Computed values

[r²SCAN with spin–orbit coupling] SrGa2Sb2O7 (R32), hole transport: max. power factor/τ (T = 300 K) = 18 ×10¹⁰ W/(m K² s), max. power factor/τ (T = 600 K) = 27 ×10¹⁰ W/(m K² s), max. power factor/τ (T = 900 K) = 28 ×10¹⁰ W/(m K² s)
[r²SCAN with spin–orbit coupling] BaHfN2 (P4/nmm), electrons: max. power factor/τ (T = 300 K) = 7.0 ×10¹⁰ W/(m K² s), max. power factor/τ (T = 600 K) = 18 ×10¹⁰ W/(m K² s), max. power factor/τ (T = 900 K) = 36 ×10¹⁰ W/(m K² s)
[r²SCAN with spin–orbit coupling] ZnMo2O7 (P21), electron carriers: max. power factor/τ (T = 300 K) = 12 ×10¹⁰ W/(m K² s), max. power factor/τ (T = 600 K) = 13 ×10¹⁰ W/(m K² s), max. power factor/τ (T = 900 K) = 12 ×10¹⁰ W/(m K² s)
[r²SCAN with spin–orbit coupling] Sr6Mg7H26 (C2/m), hole transport: max. power factor/τ (T = 300 K) = 9.5 ×10¹⁰ W/(m K² s), max. power factor/τ (T = 600 K) = 13 ×10¹⁰ W/(m K² s), max. power factor/τ (T = 900 K) = 15 ×10¹⁰ W/(m K² s)
[r²SCAN with spin–orbit coupling] olivine-type Mg2SiS4, electron carriers: highest power factor normalised by the relaxation time at 300 K with a Seebeck coefficient of magnitude no less than 100 microvolts per K = 3.4 ×10¹⁰ W/(m K² s), highest power factor normalised by the relaxation time at 600 K with a Seebeck coefficient of magnitude no less than 100 microvolts per K = 14 ×10¹⁰ W/(m K² s)
[hybrid DFT (HSE06)] Pr2O2Se (P-3m1), electrons: max. power factor/τ (T = 300 K) = 6.4 ×10¹⁰ W/(m K² s), max. power factor/τ (T = 600 K) = 17 ×10¹⁰ W/(m K² s), max. power factor/τ (T = 900 K) = 31 ×10¹⁰ W/(m K² s)
[r²SCAN with spin–orbit coupling] SnTaNbO6 (Cm), electrons: max. power factor/τ (T = 300 K) = 6.8 ×10¹⁰ W/(m K² s), max. power factor/τ (T = 600 K) = 16 ×10¹⁰ W/(m K² s), max. power factor/τ (T = 900 K) = 23 ×10¹⁰ W/(m K² s)
[HSE06 with spin–orbit coupling] PbAl2S4 (Cccm), hole transport: max. power factor/τ (T = 300 K) = 18 ×10¹⁰ W/(m K² s), max. power factor/τ (T = 600 K) = 36 ×10¹⁰ W/(m K² s), max. power factor/τ (T = 900 K) = 46 ×10¹⁰ W/(m K² s)